{"compound": "FeLa₂O₄", "space_group": "I4/mmm, tetragonal", "method": "r2SCAN meta-GGA", "conventional cell volume [Å³]": 205.8, "number of formula units Z": 2}
{"compound": "cubic Laves phase HfMo₂", "method": "DFT (PBE)", "unit cell volume (24 atoms) [Å³]": 434.0, "volume per atom [Å³]": 18.08}